monoclinic CuSbBO5 (C2/c) was studied in r2SCAN+U, where its average QTAIM atomic volume of Cu equals 10.8 Å3, its average QTAIM atomic volume of Sb equals 8.6 Å3, its average QTAIM atomic volume of B equals 1.2 Å3 and its average QTAIM atomic volume of O equals 12.5 Å3.